Computed values

[r2SCAN] BeCd2SSe2 (space group Cm): volume of the unit cell = 279.3 Å³, number of formula units Z = 2
[PBEsol] Sr2Pd3ZnGe4 (space group P-4m2): unit-cell volume = 193.8 Å³, number of atoms in the cell = 10
[MACE-MPA-0 (machine-learned potential)] FePtNi (space group I4mm): unit-cell volume (6 atoms) = 78.29 Å³
[PBEsol] PtPdPb (space group C2/m): cell volume (12 atoms) = 214.5 Å³